Calculated properties

[r2SCAN+D3(BJ)] rhombohedral TaS2 in R-3m, rhombohedral, under uniaxial strain of +3.6% in the [11-20] direction, other dimensions fixed: computed energy gap = 0.00 eV